GGA-PBE predicts that 2 nm of TiN with Σ5(210) boundaries lined with Cl has a Cu solution energy of 1.88 eV and an activation energy for copper migration of 1.45 eV.